DFT results

Task: estimate the r²SCAN+rVV10 result for GeKS2SeTl in P-1, no. 2.
Answer: formation energy -0.78 eV per atom

Q: What does DFT (r2SCAN) give for Ag3Cu2 in P4/nmm, no. 129?
A: The formation energy is 0.04 eV per atom.

Task: estimate the DFT (r2SCAN) result for SrPt3In6 in P21/m.
Answer: formation energy -0.62 eV per atom

Task: estimate the r²SCAN+rVV10 result for KMnPuSe3 in Cmcm.
Answer: formation energy -1.51 eV per atom

Q: What does DFT-PBEsol give for Ga3In5P8 in R3m, no. 160?
A: The formation energy is -0.25 eV per atom.

Q: What does r²SCAN+rVV10 give for GeMoSe5 in Immm?
A: The formation energy is -0.27 eV per atom.

Q: What does DFT (r2SCAN) give for BiO8SbY2 in Cmmm, no. 65?
A: The formation energy is -2.34 eV per atom.

Task: estimate the DFT (r2SCAN) result for FeMnTa2 in P4/mmm, no. 123.
Answer: formation energy -0.08 eV per atom

Q: What does DFT (r2SCAN) give for Am2B2CaO6 in C2/m, no. 12?
A: The formation energy is -2.93 eV per atom.

Task: estimate the DFT (r2SCAN) result for Cd5Nb4Ta in Amm2, no. 38.
Answer: formation energy 0.04 eV per atom

Q: What does hybrid DFT (HSE06) give for FeMoO3 in C2/m, no. 12?
A: The formation energy is -1.70 eV per atom.

Task: estimate the DFT (r2SCAN) result for IrAuSb4 in P21/c.
Answer: formation energy -0.26 eV per atom

Task: estimate the DFT-PBEsol result for Cd2GaAl in C2/m.
Answer: formation energy 0.07 eV per atom

Q: What does r²SCAN+rVV10 give for Br6Ca2Sn in R-3m, no. 166?
A: The formation energy is -1.79 eV per atom.

Task: estimate the r²SCAN+D3(BJ)-ATM result for K2PtS2 in Cmc2_1, no. 36.
Answer: formation energy -1.17 eV per atom

Q: What does hybrid DFT (HSE06) give for BeCs6Ge8 in Fmm2, no. 42?
A: The formation energy is -0.17 eV per atom.

Q: What does DFT (r2SCAN) give for InOTa in P1, no. 1?
A: The formation energy is -1.42 eV per atom.

Q: What does hybrid DFT (HSE06) give for Ge4Sn in C2/m, no. 12?
A: The formation energy is 0.04 eV per atom.

Task: estimate the DFT (r2SCAN) result for AlMn5Rh6 in Immm, no. 71.
Answer: formation energy -0.56 eV per atom

Q: What does rMS-RPBEl give for Al3As2BN2 in P3m1, no. 156?
A: The formation energy is 0.10 eV per atom.

Q: What does DFT (r2SCAN) give for AlFeNiTi in F-43m, no. 216 (remark: doubtful)?
A: The formation energy is -0.49 eV per atom.

Q: What does r²SCAN+rVV10 give for O6SiSn2 in P2_12_12, no. 18?
A: The formation energy is -2.29 eV per atom.

Q: What does r²SCAN+rVV10 give for C20H16 in P-1, no. 2?
A: The formation energy is 0.13 eV per atom.

Task: estimate the DFT (r2SCAN) result for CdSi in Cmcm, no. 63.
Answer: formation energy 0.28 eV per atom

Task: estimate the DFT (LDA) result for TiMnTe4 in P-3m1.
Answer: formation energy -0.43 eV per atom

Q: What does PET-OMat-S (machine-learned potential) give for Nb2TlV3 in Amm2, no. 38?
A: The formation energy is 0.22 eV per atom.

Q: What does r²SCAN+rVV10 give for AgFRaTe in P4/nmm, no. 129?
A: The formation energy is -2.15 eV per atom.

Task: estimate the DFT (r2SCAN) result for Ba4Sr5 in P63/mcm.
Answer: formation energy 0.01 eV per atom

Q: What does PET-OMat-S (machine-learned potential) give for CdN2Sn in I4_1/amd, no. 141?
A: The formation energy is 0.37 eV per atom.

Task: estimate the DFT-PBEsol result for As4Cd2GeSi in I-42m, no. 121.
Answer: formation energy 0.00 eV per atom

Task: estimate the DFT (r2SCAN) result for Pd15PtCu4 in P4/mmm.
Answer: formation energy -0.05 eV per atom

Task: estimate the rMS-RPBEl result for FeGaMn2N in P4/mmm, no. 123.
Answer: formation energy -0.18 eV per atom